Computed values

Formula  Symmetry  System  observed  Functional  Remark  Result
HfIr2B2  I4/mmm  -  -  hybrid DFT (HSE06)  -  bulk modulus 293 GPa
HfIrCuAl  F-43m  -  -  HISS  -  density of states within about 0.2 eV of the Fermi level 0.500 states/eV per atom; mean Fermi velocity 5.036 10⁵ m/s; shear modulus (Hill average) 48.75 GPa; Young's modulus (Hill average) 134.7 GPa; elastic constant C11 231.5 GPa; elastic constant C12 169.2 GPa
La2IrGa2  C2/m  -  -  DFT (r2SCAN)  -  absorption of a small sphere in water (400 to 700 nm) 16 μm²/μm³; absorption of a small sphere in water (700 to 1350 nm) 6.3 μm²/μm³
MgZrRh  Pnma  -  -  DFT (r2SCAN)  -  plasma frequency 3.68 eV; rms Fermi velocity 4.01 ×10⁵ m/s; resistivity times mean free path 15.1 ×10⁻¹⁶ Ω m²; lowest plasma frequency 3.17 eV; highest plasma frequency 3.97 eV; resistivity times mean free path along best axis 13.3 ×10⁻¹⁶ Ω m²
MgS  R3m  -  MgS (Fm-3m): formation enthalpy = -351.6 kJ/mol (298 K)  DFT (r2SCAN)  -  formation energy -1.65 eV/atom
Fr2Cd2O3  C2/m  -  -  r²SCAN shifted to the HSE06 gap  -  refractive index at 589 nm (at 21° from c) 2.13; refractive index at 589 nm (along b) 2.36; refractive index at 589 nm (at 14° from a) 2.37
MgIrRhAl  F-43m  -  -  SOGGA  -  bulk modulus 194 GPa
ZrFe3Co8Al4  Pm-3m  -  -  DFT (r2SCAN)  -  magnetic moment 1.00 μB/atom
C12H11CdCl2N5O3  P-1  -  -  r²SCAN+rVV10  -  energy above hull 327 meV/atom; cohesive energy 4.75 eV/atom; density 2.06 g/cm³
LiMg2ReN4  Pmn21  at 300 K  -  DFT (r2SCAN)  -  frequency below which heat is carried in 100 nm grains (50%) 96 cm-1; frequency below which heat is carried in 100 nm grains (90%) 236 cm-1
B2Al4P5As  P3m1  -  -  DFT (r2SCAN)  without LO-TO splitting  highest zone-center phonon 712 cm-1
Hg4Zn3Se2Te5  R3m  +2.4% biaxial strain in the (11-20) plane  -  DFT (r2SCAN)  -  volume 31.6 Å³/atom